{"compound": "C2N2S2 (thiocyanogen)", "space_group": "C2", "method": "rev-vdW-DF2", "unit-cell volume (12 atoms) [Å³]": 222.4}